First-principles data

Crystal & Symmetry & Functional & Result \\
\hline
InCr4Se8 & F-43m, cubic & DFT (r2SCAN) & Vzz(In) 0.00 ×10²¹ V/m²; Vzz(Cr) -0.41 ×10²¹ V/m²; asymmetry parameter of the electric field gradient at Cr 0.00; magnitude of CQ(Cr) 1.50 MHz; highest NQR transition frequency for Cr 0.749 MHz \\
C5H3Br2N & Pnma, orthorhombic & r2SCAN+rVV10 & Vzz(N) -9.24 ×10²¹ V/m²; asymmetry parameter of the electric field gradient at N 0.13; magnitude of CQ(N) 4.57 MHz; highest NQR transition frequency for N 3.57 MHz \\
Ti2MnGa2 & P4/mbm, tetragonal & DFT (r2SCAN) & Vzz(Ti) -2.22 ×10²¹ V/m²; asymmetry parameter of the electric field gradient at Ti 0.12; magnitude of CQ(Ti) 13.3 MHz; highest NQR transition frequency for Ti 2.84 MHz; Vzz(Mn) 2.78 ×10²¹ V/m²; asymmetry parameter of the electric field gradient at Mn 0.00 \\
BeSn2F6 & C2/c, monoclinic & r2SCAN+rVV10 & Vzz(Be) 0.08 ×10²¹ V/m²; asymmetry parameter of the electric field gradient at Be 0.20; magnitude of CQ(Be) 0.102 MHz; highest NQR transition frequency for Be 0.052 MHz; Vzz(Sn) -22.9 ×10²¹ V/m²; asymmetry parameter of the electric field gradient at Sn 0.08 \\
LaPd3Ge2 & P6_3/mmc, hexagonal & DFT (r2SCAN) & Vzz(La) -3.29 ×10²¹ V/m²; asymmetry parameter of the electric field gradient at La 0.00; magnitude of CQ(La) 16.4 MHz; highest NQR transition frequency for La 3.51 MHz; Vzz(Ge) 2.01 ×10²¹ V/m²; asymmetry parameter of the electric field gradient at Ge 0.00 \\
Sr2Rh3Ge & R-3m & DFT (r2SCAN) & Vzz(Ge) -6.62 ×10²¹ V/m²; asymmetry parameter of the electric field gradient at Ge 0.00; magnitude of CQ(Ge) 31.4 MHz; highest NQR transition frequency for Ge 5.23 MHz \\
La8CuSi2 & C2/m & DFT (r2SCAN) & Vzz(Cu) -2.67 ×10²¹ V/m²; asymmetry parameter of the electric field gradient at Cu 0.94; magnitude of CQ(Cu) 14.2 MHz; highest NQR transition frequency for Cu 8.10 MHz; Vzz(Si) 1.43 ×10²¹ V/m²; asymmetry parameter of the electric field gradient at Si 0.43 \\
La5Pd2Ga & I4/mcm, tetragonal & DFT (r2SCAN) & Vzz(Pd) -6.12 ×10²¹ V/m²; asymmetry parameter of the electric field gradient at Pd 0.05; magnitude of CQ(Pd) 97.7 MHz; highest NQR transition frequency for Pd 29.3 MHz; Vzz(Ga) -1.01 ×10²¹ V/m²; asymmetry parameter of the electric field gradient at Ga 0.00 \\
K2NpSnSe4 & P2/m, monoclinic & r2SCAN+rVV10 & Vzz(Sn) 1.94 ×10²¹ V/m²; asymmetry parameter of the electric field gradient at Sn 0.03 \\
SrPd4In6 & P-6m2, hexagonal & DFT (r2SCAN) & Vzz(Sr) -2.82 ×10²¹ V/m²; asymmetry parameter of the electric field gradient at Sr 0.00; magnitude of CQ(Sr) 20.8 MHz; highest NQR transition frequency for Sr 3.47 MHz \\
BiPt2Se3 & P-3m1 & r2SCAN+rVV10 & Vzz(Bi) 15.6 ×10²¹ V/m²; asymmetry parameter of the electric field gradient at Bi 0.00; magnitude of CQ(Bi) 160 MHz; highest NQR transition frequency for Bi 26.6 MHz; Vzz(Se) -5.87 ×10²¹ V/m²; asymmetry parameter of the electric field gradient at Se 0.27 \\
Hg2PCl2 & C2/m, monoclinic & r2SCAN+rVV10 & Vzz(P) 4.26 ×10²¹ V/m²; asymmetry parameter of the electric field gradient at P 0.06 \\